{"compound": "BaAcPuO₆", "space_group": "P3̄1c", "method": "r²SCAN", "energy above the convex hull [meV/atom]": 84, "atomisation energy per atom [eV atom⁻¹]": 5.83, "density [g cm⁻³]": 7.03, "formation enthalpy with spin-orbit coupling [eV atom⁻¹]": -3.032}